{"formula": "SrAu₂As₄", "sg": "Fddd", "xc": "r2SCAN+rVV10", "interband absorption onset energy [eV]": 0.75, "solar absorptance of an opaque sample [%]": 58, "daylight transmittance of a 10 nm film [%]": 26, "hyperbolic spectral bandwidth Δ(ħω) [eV]": 0.00, "mean imaginary dielectric constant ε₂ due to interband transitions at wavelengths of 800 to 2500 nm": 1.9}
{"formula": "UNb2O7", "sg": "Cmcm", "xc": "r2SCAN+U", "interband absorption onset energy [eV]": 0.62, "solar absorptance of an opaque sample [%]": 82, "daylight transmittance of a 10 nm film [%]": 85, "hyperbolic spectral bandwidth Δ(ħω) [eV]": 0.00, "mean imaginary dielectric constant ε₂ due to interband transitions at wavelengths of 800 to 2500 nm": 1.3}